First-principles data

crystal  functional  W_sep [J m-2]  closest atomic contact across the interface [Å]  contact potential difference [eV]
Au (111) on top of hexagonal YSi2 (10-11)  r2SCAN+rVV10  2.10  2.40  1.22